First-principles data

Within r2SCAN meta-GGA, Ta2Si (space group I4/mcm) is found to have a basal-plane ρe-ph at 300 K of 43.27 μΩ·cm, a phonon-limited resistivity along the c axis at 300 K of 26.97 μΩ·cm, an electron-phonon coupling strength λ of 0.401 and an electronic mean free path at T = 300 K of 5.171 nm. In experiments on Ta2Si (I4/mcm), the resistivity is 124 μΩ cm (293 K) and the resistivity is 124 μΩ cm (C16).